First-principles data

chalcopyrite ZnSnSb2 was studied in HSE06, intrinsic part, bands filled at 300 K, where its intrinsic spin Hall conductivity calculated with HSE06 equals 0 ħ/e S/cm and its σ_SH (HSE06, spin ∥ spin current) equals 0 ħ/e S/cm.